DFT results

Compound & Symmetry & System & Theory & Remark & Result \\
\hline
BaCaMgSbP & Cmc2$_1$, no. 36 & - & r2SCAN+rVV10 & - & calculated band gap 1.03 eV \\
Pd$_2$Cu$_2$Al$_3$ & R$\bar{3}$m, no. 166 & - & r2SCAN meta-GGA & - & magnitude of the Cu quadrupole coupling constant 7.34 MHz; highest nuclear quadrupole resonance frequency of copper 3.67 MHz \\
C$_{12}$H$_{10}$P$_2$Te$_2$ & P1, no. 1 & under 4 GPa & rVV10 & - & CBM effective mass 2.03 m₀ \\
V2GeC & P63/mmc & - & vdW-DF2 & without LO-TO splitting & ω$_{max}$(Γ) 606 cm^-1 \\
LaAs2 & P21/c & C on As's site, site 4e at 0.28 0.62 0.45 & r2SCAN+rVV10 with HSE06 band edges & - & transition level ε(+1/0) measured from the VBM 0.12 eV; donor ionization energy (+1/0) 0.28 eV; acceptor ionization energy (0/-1) 0.22 eV; transition level ε(0/-1) measured down from the CBM 0.18 eV \\
Rb$_2$Li$_3$Br$_5$ & C2/m, no. 12 & - & r2SCAN+rVV10 & - & ΔH$_f$ -1.84 eV atom⁻¹ \\
Ru3CuAl6 & C2 & - & GGA-PBEsol & - & average DOS within approximately ±0.4 eV of the Fermi level 0.346 states/eV per atom \\
NASICON-type NaSn$_2$(PO$_4$)$_3$ & R$\bar{3}$, no. 148 & valence-band holes & r2SCAN + SOC & The holes are so heavy that they may hop rather than move in bands, which the calculation assumes & maximum PF/τ at 300 K 4.5 ×10¹⁰ W/(m K² s); maximum PF/τ at 600 K 5.3 ×10¹⁰ W/(m K² s); maximum PF/τ at 900 K 5.8 ×10¹⁰ W/(m K² s) \\
Ca$_5$Sn$_2$ & Ibam, no. 72 & - & r2SCAN meta-GGA & - & shortest Ca–Sn distance 3.23 Å; nearest-neighbour Ca–Ca distance 3.47 Å \\
SnReF$_6$ & Fm$\bar{3}$m, no. 225 & - & r2SCAN meta-GGA & - & Sn 5s orbital occupancy per atom 1.9; Sn 5s-band center vs. VBM (occupied states) -3.80 eV; Sn 5p orbital occupancy per atom 0.6; Sn 5p-band center vs. VBM (occupied states) -6.31 eV; Re 5d orbital occupancy per atom 4.3; Re 5d-band center vs. VBM (occupied states) -3.24 eV \\
a-SiYO$_x$N$_y$ (Si:Y = 62:38, O:N = 93:7) & - & - & r2SCAN meta-GGA & a learned potential made the glass & calculated bandgap with tail states 4.196 eV \\
CsNiCl3-type CsCdBr$_3$ & - & $\mathrm{Li_{Cd}}$ & r2SCAN+rVV10 with HSE06 band edges & further charges may be stable & PL FWHM (300 K, electron capture, initial charge 0) 0.65 eV \\